DFT results

When BaZnSbH (P4/nmm) is calculated with r2SCAN meta-GGA, the crystal density is 5.64 g cm⁻³.